Computed values

TiAl2 on CdS(000-1) by r²SCAN with HSE06 band edges (remark: this method failed its lab check) => n-type Schottky barrier height 0.35 eV, p-type Schottky barrier height 1.81 eV
Im-3m Cr(110) contact to P6₃mc CdS(10-10), fit 3 by r²SCAN+rVV10 with HSE06 band edges (remark: this method failed a lab check: a barrier's change between two metals on one substrate) => n-type Schottky barrier height 0.112 eV, p-type Schottky barrier height 2.08 eV